BaLa2Ru (space group R3m) was studied in vdW-DF-cx, where its unit cell volume (hexagonal axes) equals 426.0 Å³ and its number of atoms in the cell equals 12. stannous oxide (SnO) (space group Pca21) was studied in r2SCAN+rVV10, where its unit cell volume equals 152.2 Å³ and its number of formula units Z equals 4. Within PBEsol, Hg6SSeTe4 (space group P3m1) is found to have a unit cell volume of 384.9 Å³ and a number of atoms in the cell of 12. GePbC2 (space group R3m) was studied in LDA, where its unit cell volume (hexagonal axes, Z = 3) equals 173.6 Å³.